Calculated properties

## cubic perovskite CaNbO<sub>3</sub> in Pm-3m
GGA-PBEsol results
unit cell volume (Z = 1): 63.07 Å³

## tetragonal Ba<sub>2</sub>Zn intermetallic in I4/mmm
TPSS results
unit cell volume: 253.7 Å³
number of formula units Z: 2

## NaAgTiSe3 in P-31m
r2SCAN+rVV10 results
unit cell volume (12 atoms): 278.2 Å³
volume per atom: 23.18 Å³

## BaCa2RhO5 in Immm
r²SCAN results
unit cell volume: 247.9 Å³
number of formula units Z: 2

## orthorhombic CoNiGeSi in Pmn2<sub>1</sub>
LDA results
unit cell volume: 95.04 Å³
number of formula units Z: 2

## cubic ordered Al<sub>0.875</sub>Ga<sub>0.125</sub> in Fm-3m
r²SCAN results
unit cell volume: 510.5 Å³
number of atoms in the cell: 32

## orthorhombic Ti<sub>2</sub>W<sub>2</sub>C<sub>3</sub> (titanium tungsten carbide) in Imm2
GGA-PBEsol results
unit cell volume: 155.9 Å³
number of atoms in the cell: 14

## orthorhombic Zr<sub>6</sub>FeIn<sub>5</sub> intermetallic in Immm
r²SCAN results
unit cell volume: 509.5 Å³
number of formula units Z: 2

## monoclinic Ag (silver) in C2/m
GGA-PBEsol results
unit cell volume (2 atoms): 33.27 Å³

## orthorhombic Ba<sub>2</sub>GdInSe<sub>5</sub> (barium gadolinium indium selenide) in Cmc2<sub>1</sub>
vdW-DF3-opt2 results
unit cell volume (Z = 4): 1066 Å³

## TaVW4Mo2 in P-4m2
r²SCAN results
unit cell volume: 126.2 Å³
number of atoms in the cell: 8

## α-lithium aluminum oxide in R-3m
GGA-PBEsol results
unit cell volume (hexagonal axes): 97.97 Å³
number of atoms in the cell: 12

## rhombohedral CdHgZn<sub>3</sub>Se<sub>5</sub> (cadmium mercury zinc selenide) in R3m
GGA-PBEsol results
unit cell volume (hexagonal axes): 741.1 Å³
number of formula units Z: 3
volume per atom: 24.70 Å³

## rhombohedral bismuth(III) selenide
revTPSS results
unit cell volume (hexagonal axes, Z = 3): 443.9 Å³

## cubic KBO<sub>2</sub> (potassium metaborate) in Fd-3m
GGA-PBEsol results
unit cell volume (Z = 8): 322.8 Å³

## AuP3O8 in C2/m
r²SCAN results
unit cell volume: 306.0 Å³
number of atoms in the cell: 24
volume per atom: 12.75 Å³

## tetragonal TiRu<sub>3</sub>C<sub>2</sub>N<sub>2</sub> in I4/mmm
GGA-PBEsol results
unit cell volume (Z = 2): 153.9 Å³
volume per atom: 9.622 Å³

## rhombohedral Cu<sub>2</sub>InN (copper indium nitride) in R-3m
GGA-PBEsol results
unit cell volume (hexagonal axes, Z = 3): 158.9 Å³

## SnSb4As3 in Pm
r²SCAN results
unit cell volume (8 atoms): 224.0 Å³

## L12 FePd<sub>3</sub> in Pm-3m
CHGNet 0.3.0 (machine-learned potential) results
unit cell volume: 58.46 Å³
number of atoms in the cell: 4
volume per atom: 14.61 Å³

## TiW2 in Fmmm
GGA-PBEsol results
unit cell volume: 188.1 Å³
number of formula units Z: 4

## orthorhombic Ca<sub>4</sub>Mn<sub>3</sub>O<sub>8</sub> (calcium manganese oxide) in F222
r2SCAN+U results
unit cell volume: 752.4 Å³
number of atoms in the cell: 60

## W2Sn2SSe7 in P3m1
rVV10 results
unit cell volume: 280.6 Å³
number of atoms in the cell: 12
volume per atom: 23.39 Å³

## cubic TaB (tantalum monoboride) in Fm-3m
HSE results
unit cell volume: 95.90 Å³
number of atoms in the cell: 8